DFT results

La4Rh2Pd (No. 122) was studied in r²SCAN, where its states at the Fermi level per eV per atom of its element (La 5d) equals 0.22, its states at the Fermi level per eV per atom of its element (La 4f) equals 0.026, its states at the Fermi level per eV per atom of its element (Rh 4d) equals 0.059 and its states at the Fermi level per eV per atom of its element (Pd 4d) equals 0.032.